First-principles data

## Na₃LaEr₂S₆ (C2/m, #12)
r²SCAN results
remark: 4f levels left out
E_hull: 10 meV atom⁻¹
density: 4.37 g/cm³

## In₂(C₂O₄)(SeO₃)₂·4H₂O (P-1, #2)
r²SCAN+rVV10 results
E_hull: 37 meV atom⁻¹
crystal binding energy relative to isolated atoms: 4.24 eV atom⁻¹
density: 3.63 g/cm³

## RbHg2F5 (Cmcm)
r²SCAN results
E_hull: 37 meV atom⁻¹
crystal binding energy relative to isolated atoms: 2.69 eV atom⁻¹
density: 6.30 g/cm³
ΔEf with SOC: -1.913 eV atom⁻¹

## TiAuIn (F-43m, #216)
r²SCAN results
E_hull: 4 meV atom⁻¹
crystal binding energy relative to isolated atoms: 3.89 eV atom⁻¹
density: 9.60 g/cm³
ΔEf with SOC: -0.425 eV atom⁻¹

## RbBiCuCl6 (C2)
r²SCAN+U+rVV10 results
E_hull: 53 meV atom⁻¹
density: 3.44 g/cm³
ΔEf with SOC: -1.196 eV atom⁻¹

## Sr6Sn2N (P-3m1)
r²SCAN results
E_hull: 34 meV atom⁻¹
crystal binding energy relative to isolated atoms: 3.18 eV atom⁻¹
density: 4.43 g/cm³
ΔEf with SOC: -0.729 eV atom⁻¹

## C₁₀H₈N₄O₂ (P2₁/c, #14)
r²SCAN+rVV10 results
E_hull: 374 meV atom⁻¹
crystal binding energy relative to isolated atoms: 5.04 eV atom⁻¹
density: 1.51 g/cm³

## ErPS (Pnma, #62)
r²SCAN results
remark: 4f levels left out
E_hull: 0.0 meV atom⁻¹
density: 6.60 g/cm³

## Cs₂Er₂NpSe₆ (C2/m, #12)
r²SCAN+rVV10 results
remark: 4f levels left out
E_hull: 0.0 meV atom⁻¹
density: 5.84 g/cm³
net magnetic moment excluding 4f moments: 0.00 μB per formula unit

## RaPa(PO₄)₂ (C2/c, #15)
r²SCAN results
E_hull: 0.0 meV atom⁻¹
crystal binding energy relative to isolated atoms: 6.21 eV atom⁻¹
density: 6.50 g/cm³
ΔEf with SOC: -3.096 eV atom⁻¹

## SrCd2Br6·8H2O (P21212)
r²SCAN+rVV10 results
E_hull: 0.0 meV atom⁻¹
crystal binding energy relative to isolated atoms: 3.44 eV atom⁻¹
density: 3.59 g/cm³

## BeAlH₅ (C2/c, #15)
r²SCAN results
E_hull: 14 meV atom⁻¹
crystal binding energy relative to isolated atoms: 2.79 eV atom⁻¹
density: 1.14 g/cm³

## InAl₂CrSe₆ (C2/c, #15)
r²SCAN results
E_hull: 78 meV atom⁻¹
crystal binding energy relative to isolated atoms: 3.65 eV atom⁻¹
density: 4.88 g/cm³

## NaEuMnH6 (F-43m)
r²SCAN results
E_hull: 0.0 meV atom⁻¹
crystal binding energy relative to isolated atoms: 2.64 eV atom⁻¹
density: 4.18 g/cm³

## Mg2Ga2Te2S3 (P-3m1)
r²SCAN+rVV10 results
E_hull: 22 meV atom⁻¹
crystal binding energy relative to isolated atoms: 3.69 eV atom⁻¹
density: 4.16 g/cm³
ΔEf with SOC: -1.028 eV atom⁻¹

## PbMn2O6 (P-31m)
r²SCAN+U results
E_hull: 0.0 meV atom⁻¹
density: 7.11 g/cm³
ΔEf with SOC: -1.578 eV atom⁻¹